crystal  space group  system  method  remark  result  experiment
GeSn6C  P3m1  -1.2% biaxial strain in the (0001) plane  hybrid DFT (HSE06)  -  theoretical band gap 0.00 eV  -
Mg2PtSn2  P-1  -  DFT (r2SCAN)  -  N(EF) with SOC 0.35 per eV per atom  -
rhombohedral O12 W1 Y6  R-3  uniaxial strain ε = -2.4% along [0001]  hybrid DFT (HSE06)  -  wavenumber of the lowest-lying optical phonon at the Brillouin zone centre (negative if imaginary) 111.1 cm⁻¹  -
monoclinic Fe2 Sb2 Sn1  C2/c  -  DFT (r2SCAN)  -  plasma frequency ωp 2.21 eV; r.m.s. Fermi speed 2.57 ×10⁵ m/s; ρλ 28.7 ×10⁻¹⁶ Ω m²; lowest free-carrier plasma energy 1.93 eV; largest principal value of ωp 2.40 eV; resistivity–mean free path product along the best axis 24.6 ×10⁻¹⁶ Ω m²  -
monoclinic C12H24CaCl2N6O7  C2  p-type conduction  r2SCAN + spin-orbit coupling  -  maximum power factor per unit relaxation time (PF/τ) at room temperature 11 ×10¹⁰ W/(m K² s); maximum power factor per unit relaxation time (PF/τ) at 600 K 13 ×10¹⁰ W/(m K² s); maximum power factor per unit relaxation time (PF/τ) at 900 K 13 ×10¹⁰ W/(m K² s)  -
tetragonal Mg1 Zn1 Zr6  P4/mmm  -  DFT (r2SCAN)  metallic, and in good metals electrons carry most of the heat  K/μ 1.96; longitudinal wave velocity 4.88 km s⁻¹; sound velocity vT (shear mode) 2.69 km s⁻¹; average elastic wave velocity vm 3.00 km s⁻¹; ΘD 321 K; minimum lattice thermal conductivity κ_min 0.74 W m⁻¹ K⁻¹  -
monoclinic Fe1 K3 S3  P21/c  -  r2SCAN+rVV10  -  shear modulus μ 10.8 GPa; Young's modulus (Y) 28.0 GPa; transverse contraction ratio 0.30; ρ_calc 2.39 g/cm^3; bulk modulus (K) 22.5 GPa; universal anisotropy index A^U 0.43  -
Gd3Cu3Sb4  I-43d  -  DFT (r2SCAN)  -  formation energy per atom -0.82 eV atom⁻¹  -
MgNiO2  P4/nmm  -  r2SCAN+U  -  incompressibility 188 GPa  -
tetragonal Hf1 N2 Sc1  P4/mmm  -  DFT (r2SCAN)  -  phonon energy at which the cumulative resistivity at 77 K reaches 50% of its total 17 meV  -
film of Pm-3m LaAlO3(110) (distorted by relaxation) on Fm-3m Pt(110)  -  -  r2SCAN+rVV10  an idealized interface; this method failed its lab check  frozen-ion inverse interfacial capacitance 0.4 m²/F; ΔEOT in the optical (ion-clamped) limit 0.1 Å  -
monoclinic Ag1 In1 S1 Se1  Cc  Se antisite on the S site (SeS), Δμ at the growth limit of lowest defect ΔHf  r2SCAN+rVV10 with HSE06 band edges  -  E_form at the VBM (q = 0) 0.00 eV  -
Cu3Ga3SiSe8  P-4  interstitial H, in the growth that favours it most  r2SCAN with HSE06 band edges  -  E_form (EF at midgap) 1.78 eV  -
Cu2GeSSe2  Cmc21  -  sX-LDA  -  strong-absorption onset (α = 10 μm⁻¹) 1.726 eV; reflectivity R(λ = 589 nm) 33.51 %; refractive index n (λ = 589 nm) 3.207; optical constant k at λ = 589 nm 1.263; refractive index n (λ = 193 nm) 2.100; optical constant k at λ = 193 nm 1.373  -
tetragonal Li2 Na1 O4 Tc1  I-42m  -  DFT (r2SCAN)  -  4d orbital population per Tc atom (occupied states) 4.7; technetium 4d band centre (filled states only, valence band top at zero) -5.03 eV; 2p orbital population per O atom (occupied states) 5.0; oxygen 2p band centre (filled states only, valence band top at zero) -4.47 eV  -
tetragonal Cl2 F1 K1 Mg1  P4/mmm  -  DFT (r2SCAN)  -  mean Bader charge on potassium atoms 0.87 e; mean Bader charge on magnesium atoms 1.77 e; mean Bader charge on chlorine atoms -0.86 e; mean Bader charge on fluorine atoms -0.92 e  -
orthorhombic Ni1 Si2 Zr1  Cmcm  -  DFT (r2SCAN)  -  volume 14.5 Å³/atom  -
LiSr2Mg2AlN4  P21/c  -  DFT (r2SCAN)  -  shear modulus μ 71 GPa; Young's modulus (Y) 172 GPa  -
HgCdS2  P3m1  electrons  HSE06 + spin-orbit coupling  -  300 K Seebeck coefficient when doped to 1e+18 carriers per cubic centimeter -221 μV/K; 300 K Seebeck coefficient when doped to 1e+19 carriers per cubic centimeter -76 μV/K; 300 K Seebeck coefficient when doped to 1e+20 carriers per cubic centimeter -22 μV/K  -
monoclinic Ge1 Nb4 Pd4 Si3  Pm  uniaxial strain ε = -1.2% along [010]  PET-OMAD-S (machine-learned potential)  -  volume 14.9 Å³/atom  -
orthorhombic Cu3 O6 V1  Cmc21  -  r2SCAN and HSE06  -  optical permittivity ε_opt 4.81; ε_ion 6.49; index of refraction 2.19; double refraction 0.497; below-gap reflectance 0.140; electronic part of the polarisability (αel) 16.6 Å³ per formula unit  -
cubic Al1 Co3  Fm-3m  -  hybrid DFT (HSE06)  -  near-Fermi-level density of states (DOS, window half-width ≈ 0.2 eV) 0.452 states/eV per atom; spin polarisation in the vicinity of the Fermi level -48.39 %; maximum site-projected spin moment 2.275 Bohr magnetons  -
tetragonal Au2 Ge1 Mg1 S4  I-42m  -  hybrid DFT (HSE06)  -  theoretical band gap 0.92 eV  -
cyclohexasulfur (sulfur)  -  under an applied pressure of 0.5 GPa  DFT-LDA  -  theoretical band gap 1.98 eV  S (Fddd) at ambient pressure: band gap = 2.5 eV
a-La2Si2O7  -  Zn at the La position (ZnLa)  hybrid DFT (HSE06)  this method missed its lab check; a learned potential made the glass; only 2 of 6 sites gave a value  standard deviation over sites of the vertical charge transition level above the VBM, charge 0 to -1 0.03 eV; standard deviation over sites of the vertical charge transition level above the VBM, charge -1 to 0 0.07 eV  -
tetragonal Be1 Cd1 O2  P-421m  -  DFT (r2SCAN)  -  formation energy per atom -2.03 eV atom⁻¹  -
monoclinic Cd1 Cu2 Se3 Si1 Te1  Cm  -  r2SCAN+rVV10  -  volume 23.4 Å³/atom  -
LaPt2Ga  P63/mmc  (11-20) surface, 10.9 Å film  hybrid DFT (HSE06)  -  work function Φ 3.65 eV  -
tetragonal Fe1 O6 Sr2 Ti1  P4/mmm  -  r2SCAN+U  -  formation energy per atom -2.84 eV atom⁻¹  -
trigonal Co1 O6 Te1 Ti1  P-31c  -  r2SCAN+U  -  incompressibility 145 GPa  -
trigonal Mg4 Nb2 O9  P3  -  MACE-MPA-0 (machine-learned potential)  without LO-TO splitting  highest phonon wavenumber at q = 0 (without LO–TO splitting) 814 cm⁻¹  -
monoclinic C12H12Br2CuN2  C2/c  -  r2SCAN+rVV10  -  abs(CQ) for Cu 54.3 MHz; highest pure quadrupole resonance frequency of copper 27.2 MHz; electric field gradient Vzz at Br 26.4 ×10²¹ V/m²; asymmetry parameter of the electric field gradient at Br 0.33; abs(CQ) for Br 197 MHz; highest pure quadrupole resonance frequency of bromine 100 MHz  -